Simulation summary

Crystal & Space group & Case & Method & γ$_{surf}$ [J/m²] & observed \\
\hline
Ta4CrSi3 & I4/mcm & (112) surface & r2SCAN meta-GGA & 2.52 & - \\
Ni$_3$Sc (102) & Pmc2$_1$, no. 26 & - & r2SCAN meta-GGA & 2.12 & - \\
alpha-CsHF2 & I4/mcm & (101) surface & r2SCAN meta-GGA & 0.23 & - \\
RuScPb$_2$O$_6$ (11$\bar{2}$) & C2/m, no. 12 & - & r2SCAN meta-GGA & 1.03 & - \\
GeSiS4 & I-4 & (001) surface & r2SCAN meta-GGA & 0.62 & - \\
RuCa$_3$O$_6$ (11$\bar{1}$) & P2$_1$/c, no. 14 & - & r2SCAN meta-GGA & 1.05 & - \\
TiO$_2$ (111) & C2/m, no. 12 & - & r2SCAN meta-GGA & 0.85 & TiO2 (rutile, P42/mnm): mean surface energy 2.2 J/m² (anhydrous surface) \\
Pd$_3$Ni (001) & P4/mmm, no. 123 & - & r2SCAN meta-GGA & 1.68 & - \\